Calculated properties

SrScMgPt$_2$ [No. 119] by r²SCAN => energy above the convex hull 29 meV/atom, E$_{coh}$ per atom 4.76 eV atom⁻¹, D(E$_F$) 0.40 per eV per atom, band value of the electronic specific heat coefficient 4.75 mJ/(mol K²), crystallographic density D$_x$ 8.12 g/cm³, E$_{form}$ (SOC) -0.951 eV atom⁻¹
Ba$_5$Zn$_4$In [No. 123] by r²SCAN => energy above the convex hull 50 meV/atom, E$_{coh}$ per atom 2.08 eV atom⁻¹, D(E$_F$) 0.68 per eV per atom, band value of the electronic specific heat coefficient 16.0 mJ/(mol K²), crystallographic density D$_x$ 5.07 g/cm³
CrAsSe4 [C2/m] by r²SCAN+rVV10 => energy above the convex hull 56 meV/atom, E$_{coh}$ per atom 3.29 eV atom⁻¹, D(E$_F$) 0.48 per eV per atom, band value of the electronic specific heat coefficient 6.84 mJ/(mol K²), crystallographic density D$_x$ 5.60 g/cm³
Ir2CuInB [P4/mmm] by r²SCAN => energy above the convex hull 88 meV/atom, E$_{coh}$ per atom 5.50 eV atom⁻¹, D(E$_F$) 0.18 per eV per atom, band value of the electronic specific heat coefficient 2.10 mJ/(mol K²), crystallographic density D$_x$ 13.82 g/cm³, E$_{form}$ (SOC) -0.127 eV atom⁻¹
Zr2Pd2Ga3 [C2/m] by r²SCAN => energy above the convex hull 76 meV/atom, E$_{coh}$ per atom 4.70 eV atom⁻¹, D(E$_F$) 0.38 per eV per atom, band value of the electronic specific heat coefficient 6.23 mJ/(mol K²), crystallographic density D$_x$ 8.44 g/cm³
Ce$_2$ZrTiN$_5$ [No. 36] by r²SCAN => energy above the convex hull 36 meV/atom, E$_{coh}$ per atom 6.42 eV atom⁻¹, D(E$_F$) 0.50 per eV per atom, band value of the electronic specific heat coefficient 10.62 mJ/(mol K²), crystallographic density D$_x$ 6.79 g/cm³
Sr3Mg4Pt4 [Immm] by r²SCAN => energy above the convex hull 35 meV/atom, E$_{coh}$ per atom 3.97 eV atom⁻¹, D(E$_F$) 0.34 per eV per atom, band value of the electronic specific heat coefficient 8.7 mJ/(mol K²), crystallographic density D$_x$ 7.55 g/cm³, E$_{form}$ (SOC) -0.748 eV atom⁻¹
TaV$_2$Mo$_6$ [No. 2] by r²SCAN => energy above the convex hull 67 meV/atom, E$_{coh}$ per atom 5.76 eV atom⁻¹, D(E$_F$) 0.53 per eV per atom, band value of the electronic specific heat coefficient 11.34 mJ/(mol K²), crystallographic density D$_x$ 10.33 g/cm³, E$_{form}$ (SOC) -0.081 eV atom⁻¹